Calculated properties

## V3C in Cmcm, no. 63
DFT (r2SCAN) results
total magnetic moment: 0.00 μB/formula unit

## ScHf4Tc3O in P4/mmm, no. 123
DFT (r2SCAN) results
total spin moment per formula unit: 0.00 μB

## V2Mn3Ga6 in Pmmn, no. 59
DFT (PBE) results
remark: another spin order may be lower
total spin moment: 6.92 μB per formula unit

## RhCo7 in P-6m2, no. 187
DFT (PBEsol) results
total spin moment: 12.07 μB/formula unit

## ThGeF8 in Cmcm
r²SCAN+rVV10 results
net magnetic moment per formula unit: 0.00 μB

## PbMgTeO6 in P321, no. 150
DFT (r2SCAN) results
net magnetic moment per formula unit: 0.00 μB

## Li2Mn3Cl8 in Cmce, no. 64
r²SCAN+U results
net moment per formula unit: 0.00 μB

## rock-salt YAs in Fm-3m
DFT (r2SCAN) results
net moment: 0.00 μB/formula unit

## Pu3Ge in P4mm, no. 99
HSE12s results
total magnetic moment: 0.00 μB per formula unit

## V7Fe17Ga4Al4 in I4/mmm
DFT (r2SCAN) results
remark: the magnetic order is undecided
total spin moment: 2.07 μB/formula unit

## FePd7 in I4/mmm, no. 139
DFT (r2SCAN) results
magnetic moment per formula unit: 6.08 μB

## CsRhF6 in R-3, no. 148
hybrid DFT (HSE06) results
remark: other calculations of this phase find no net moment
magnetic moment per formula unit: 2.0 μB

## Ru2CoRh in Pmm2, no. 25
DFT (r2SCAN) results
remark: not the ground state
magnetic moment: 1.91 μB/formula unit

## Ba3Rh2O7 in I4/mmm, no. 139
DFT (r2SCAN) results
net moment per formula unit: 0.00 μB

## EuHBr in P4/nmm
DFT (r2SCAN) results
total spin moment per formula unit: 7.00 μB

## ScCu2 in I4/mmm, no. 139
DFT (PBEsol) results
magnetic moment: 0.00 μB per formula unit